Calculated properties

1. Cs2NaPrF6 (space group Fm-3m): r²SCAN shifted to the HSE06 gap photon energy hν at the 10 per micron onset of direct absorption 9.51 eV, coefficient of direct absorption for 589 nm light 0.00 per μm, ideal solar cell efficiency for a 0.5 μm thick absorber with direct absorption only 0.0 %
2. 1T-niobium(IV) telluride, Bi_Te defect, 12.5% Bi doping: rVV10 DOS within ~0.4 eV of E_F 0.696 states/eV per atom
3. triclinic RbHg2InF8 (space group P-1, triclinic): r²SCAN effective mass of electrons at an angle of 14° to [11−1] 0.51 m_0, effective mass of electrons at an angle of 16° to [1−10] 0.65 m_0, effective mass of electrons at an angle of 21° to [111] 0.74 m_0
4. Pt7Cu (space group Fm-3m): M06-SX DOS within ~0.2 eV of E_F 0.546 states/eV per atom
5. hexagonal Ta2PtAl3 (space group P6_3/mmc, hexagonal): SevenNet-l3i5 (machine-learned potential) heat of formation -0.59 eV per atom
6. orthorhombic HfGe (space group Pnma, orthorhombic): r²SCAN (ρλ)_max (worst transport axis) 45.5 ×10⁻¹⁶ Ω m²
7. Ge26Si23Te51 glass: r²SCAN+rVV10 (remark: a learned potential made the glass; this method failed its lab check; its conductivities tend to be low) k_AF (T = 600 K) 0.140 W/m-K
8. tetragonal Pt2CuAl (space group P4/mmm, tetragonal): PBEsol + SOC temperature coefficient of resistivity at 300 K 0.35 % per K, 77 K resistivity 2.5 uOhm cm, electrical resistivity ρ at 300 K of a 8 nm wire oriented along the most favourable of the three axes 30 uOhm cm, current-weighted carrier mean free path ℓ (300 K) 18 nm, Drude relaxation time at 300 K 25 fs, κ_e (Wiedemann–Franz, 300 K) 56 W/m-K
9. tetragonal BaO2 (space group I4/mmm): mTASK theoretical band-gap energy 4.42 eV
10. orthorhombic W2MoAl (space group Ama2, orthorhombic): HSE heat of formation -0.12 eV per atom
11. rhombohedral titanium(I) fluoride (TiF) (space group R-3m, rhombohedral): r²SCAN+U+rVV10 solar absorptance of an opaque sample 63 %, luminous transmittance of a 10 nm thick film 37 %, width of the hyperbolic region 0.00 eV, average imaginary part of the interband relative permittivity (800–2500 nm) 6.0
12. monoclinic CaGa4O7 (space group C2/c, monoclinic), +1% [010] uniaxial strain: DD-r²SCANH theoretical band-gap energy 5.88 eV